Computed values

- Cu2ZnSnSe3S [P1], (1-10) surface, ending in CuSe over ZnSe: r2SCAN work function 5.53 eV